First-principles data

compound; space group; theory; result
LiAl(CN2)2; Pbcn; r²SCAN+D4; "conventional cell volume (Z = 4) 312.0 Å³; volume per atom 9.750 Å³"
orthorhombic In₂SrBaN₂; Imma; PET-OMAD-S (machine-learned potential); "conventional cell volume 525.1 Å³; number of atoms in the cell 24; volume per atom 21.88 Å³"
ternary skutterudite Ge₃Ir₂S₃; -; r2SCAN; "conventional cell volume (hexagonal axes) 1737 Å³; number of atoms in the cell 96"
hexagonal Al₂CuSi; P6₃/mmc; HSE06; "conventional cell volume (8 atoms) 125.0 Å³; volume per atom 15.62 Å³"